{"formula": "Sc2Mo2C3", "sg": "C2/m", "xc": "r2SCAN meta-GGA", "volume of the unit cell [Å³]": 182.1, "number of formula units Z": 2}
{"formula": "CsCNS", "sg": "Pnma", "xc": "GGA-PBEsol", "unit cell volume [Å³]": 409.8, "number of atoms in the cell": 16}
{"formula": "LaSb2O4I", "sg": "P4/mmm", "xc": "GGA-PBEsol", "unit-cell volume [Å³]": 143.5, "number of formula units Z": 1}
{"formula": "Zn2SnSiSb4", "sg": "I-4", "xc": "r2SCAN meta-GGA", "volume of the unit cell [Å³]": 471.5, "number of atoms in the cell": 16, "volume per atom [Å³]": 29.47}
{"formula": "GeSi3", "sg": "Cm", "xc": "GFN1-xTB (tight binding)", "conventional cell volume [Å³]": 540.5, "number of formula units Z": 6}
{"formula": "GaInSe2", "sg": "R3m", "xc": "PET-MAD-S 1.6 (machine-learned potential)", "cell volume V (hexagonal axes) [Å³]": 304.6, "number of formula units Z": 3, "volume per atom [Å³]": 25.38}
{"formula": "Zr2MnIr2NiAl2", "sg": "Fmm2", "xc": "r2SCAN meta-GGA", "volume of the unit cell (Z = 8) [Å³]": 954.7}
{"formula": "Ce2MnSe4", "sg": "Pc", "xc": "r2SCAN meta-GGA", "unit cell volume [Å³]": 380.4, "number of atoms in the cell": 14}
{"formula": "hexagonal InGaO3", "xc": "r²SCAN+rVV10", "volume of the conventional unit cell (10 atoms) [Å³]": 114.6, "volume per atom [Å³]": 11.46}
{"formula": "LaNiGe", "sg": "I41md", "xc": "GGA-PBEsol", "unit cell volume [Å³]": 245.1, "number of formula units Z": 4}
{"formula": "Mn2TeSe2O8", "sg": "C2/c", "xc": "PBE+U", "volume of the unit cell (52 atoms) [Å³]": 876.7, "volume per atom [Å³]": 16.86}
{"formula": "MnP-type NiSi", "sg": "Pnma", "xc": "GGA-PBEsol", "unit cell volume (8 atoms) [Å³]": 94.53}